First-principles data

Q: What does DFT-r2SCAN give for LiScOSe (I-4m2, no. 119)?
A: The energy offset between the first and second valence bands is 0.59 eV.